Simulation summary

[r²SCAN+rVV10] monoclinic GdCBr (C2/m, monoclinic): volume of the unit cell = 265.6 Å³, number of atoms in the cell = 12
[r²SCAN+D4] rhombohedral S2O2Cl5 (R3, rhombohedral): unit cell volume (hexagonal axes) = 1318 Å³, number of atoms in the cell = 54
[r²SCAN] trigonal Tl2LiTiCl6 (P-3m1, trigonal): unit cell volume (10 atoms) = 254.0 Å³, volume per atom = 25.40 Å³
[GGA-PBEsol] monoclinic Mg3CdZn2O6 (Cm, monoclinic): unit cell volume (24 atoms) = 300.0 Å³
[r²SCAN+rVV10] SrAuNpTe3 (Cmcm): unit cell volume = 746.2 Å³, number of formula units Z = 4
[r²SCAN] monoclinic KBS4O12Cl4 (Cc, monoclinic): cell volume V = 1667 Å³, number of atoms in the cell = 88
[r²SCAN-L] cubic Fe3IrN (Pm-3m, cubic): cell volume (5 atoms) = 56.56 Å³
[PBE+D3(BJ)] trigonal TiPt2Se6 (P-3m1, trigonal): cell volume = 184.5 Å³, number of formula units Z = 1
[HSE] orthorhombic aluminium oxychloride (Pmmn, orthorhombic): unit cell volume (Z = 2) = 101.4 Å³, volume per atom = 16.90 Å³
[GGA-PBE] B1 potassium chloride: volume of the conventional unit cell (Z = 4) = 257.1 Å³
[GGA-PBE] CsAgCl2 (Cmcm): unit-cell volume (Z = 4) = 504.8 Å³
[r²SCAN] Cs2TlGaTe4 (C2/c): unit-cell volume = 2762 Å³, number of atoms in the cell = 64
[r²SCAN] monoclinic BaAs3 (C2/m, monoclinic): unit cell volume (16 atoms) = 448.7 Å³, volume per atom = 28.04 Å³
[GGA-PBEsol] trigonal BaCa2MgSi2O8 (P-3m1, trigonal): unit-cell volume = 171.9 Å³, number of atoms in the cell = 14
[r²SCAN] orthorhombic Nb12Ta3Mo (Amm2, orthorhombic): volume of the conventional unit cell (Z = 2) = 570.6 Å³
[r²SCAN] Ta2CuGeSi2As (P4/nmm): conventional cell volume (14 atoms) = 213.1 Å³
[GGA-PBEsol] Al4CO4 (Cmc21): unit cell volume (Z = 4) = 449.4 Å³
[LDA] tetragonal HfPd9Ga2 (P4/mmm, tetragonal): conventional cell volume (Z = 1) = 172.7 Å³
[rev-vdW-DF2] tetragonal TiMoS (P4/nmm, tetragonal): cell volume (6 atoms) = 95.04 Å³
[r²SCAN] tetragonal Ti2NbC2N (I4mm, tetragonal): volume of the conventional unit cell (12 atoms) = 124.1 Å³, volume per atom = 10.35 Å³
[GGA-PBEsol] zinc-blende GaN (F-43m): unit cell volume (8 atoms) = 91.09 Å³
[MACE-MPA-0+D3(BJ) (machine-learned potential)] S (P3221): unit cell volume (9 atoms) = 231.7 Å³
[GGA-PBEsol] orthorhombic Pt3Hg3Ga2 (Pmm2, orthorhombic): conventional cell volume = 145.0 Å³, number of formula units Z = 1
[MS2] Nd2Te3 (Pnma): unit cell volume (Z = 4) = 637.2 Å³, volume per atom = 31.86 Å³
[GGA-PBEsol] Pb3Ge3WO12 (R3): unit cell volume (hexagonal axes, 57 atoms) = 974.4 Å³
[GGA-PBEsol] tetragonal BaPbGe2O6 (P4/mmm, tetragonal): unit cell volume (Z = 1) = 116.4 Å³
[PET-OMat-S (machine-learned potential)] Ti3Te4 (C2/m): unit-cell volume = 342.2 Å³, number of formula units Z = 2, volume per atom = 24.44 Å³
[r²SCAN] monoclinic Cs4ThO4 (C2/m, monoclinic): unit-cell volume = 468.5 Å³, number of formula units Z = 2
[r²SCAN] tetragonal Ba2BiO4 (I4/mmm, tetragonal): unit cell volume (Z = 2) = 256.9 Å³, volume per atom = 18.35 Å³
[r²SCAN] orthorhombic AgAu2Zn (Immm, orthorhombic): cell volume V = 133.1 Å³, number of formula units Z = 2
[r²SCAN+U] CaNiMoO4(O2) (P-1): volume of the unit cell (18 atoms) = 212.8 Å³
[GGA-PBEsol] Sn2ZrHfO6 (Pmm2): volume of the unit cell = 140.8 Å³, number of atoms in the cell = 10, volume per atom = 14.08 Å³